First-principles data

SrNbAsO2 in P4/mmm / DFT-LDA / volume of the unit cell (5 atoms) 83.43 Å³
Sn3Ge5O12 in R3 / DFT (r2SCAN) / volume of the unit cell (hexagonal axes, 60 atoms) 902.4 Å³
zinc-blende magnesium selenide / r²SCAN+rVV10 / volume of the unit cell 207.8 Å³ / number of formula units Z 4
Si4(OH)5F11 in P1 / r²SCAN+rVV10 / volume of the unit cell (25 atoms) 206.8 Å³
LiZrPdAl in F-43m / vdW-DF-cx / volume of the unit cell (Z = 4) 254.5 Å³
B8 beryllium selenide / DFT (r2SCAN) / volume of the unit cell (Z = 2) 59.36 Å³
ScPdAuZn in F-43m / mBEEF / volume of the unit cell (Z = 4) 264.2 Å³
Pr3GaO6 in Cmc21 / DFT (r2SCAN) / volume of the unit cell 612.8 Å³ / number of atoms in the cell 40
Y16Sc3Al5O36 in P1 / MACE-MPA-0+D3(BJ) (machine-learned potential) / volume of the unit cell (Z = 1) 847.1 Å³
Ba2Rh9Cd2In6 in R-3m / DFT (r2SCAN) / volume of the unit cell (hexagonal axes) 1114 Å³ / number of formula units Z 3 / volume per atom 19.54 Å³
Zr2Se in P6_3/mmc / hybrid DFT (HSE06) / volume of the unit cell (Z = 2) 129.6 Å³ / volume per atom 21.60 Å³
platinum ditelluride in P-3m1 / r²SCAN+rVV10 / volume of the unit cell (3 atoms) 75.21 Å³ / volume per atom 25.07 Å³
HgZnSSe in P63mc / hybrid DFT (HSE06) / volume of the unit cell 195.9 Å³ / number of formula units Z 2
Mn4Sb2O9 in P-1 / r²SCAN+U / volume of the unit cell 357.3 Å³ / number of atoms in the cell 30
Cr2WCo5 in Cmmm / DFT (r2SCAN) (remark: doubtful) / volume of the unit cell (Z = 2) 186.9 Å³ / volume per atom 11.68 Å³
lithium cadmium borate in P-1 / r²SCAN+rVV10 / volume of the unit cell 129.5 Å³ / number of atoms in the cell 12
Na2TeCl6 in R-3 / r²SCAN+rVV10 / volume of the unit cell (hexagonal axes) 707.1 Å³ / number of atoms in the cell 27
PtHfTeSe6 in P3m1 / r²SCAN+rVV10 / volume of the unit cell 1755 Å³ / number of formula units Z 8
La2S3 in P21/m / PET-OMat-S (machine-learned potential) / volume of the unit cell (Z = 2) 272.2 Å³
MgSnBi2 in I-42d / MACE-MPA-0 (machine-learned potential) / volume of the unit cell 618.7 Å³ / number of atoms in the cell 16 / volume per atom 38.67 Å³
CuRuO4 in Pnc2 / vdW-DF-cx / volume of the unit cell (12 atoms) 121.0 Å³
chalcopyrite CdSnAs2 in I-42d / optB88-vdW / volume of the unit cell 469.6 Å³ / number of atoms in the cell 16 / volume per atom 29.35 Å³
NiRh4Bi5 in P-6m2 / r²SCAN+rVV10 / volume of the unit cell (Z = 8) 1630 Å³
SrCaZr2O6 in P4/mmm / MACE-MPA-0 (machine-learned potential) / volume of the unit cell 145.9 Å³ / number of formula units Z 1 / volume per atom 14.59 Å³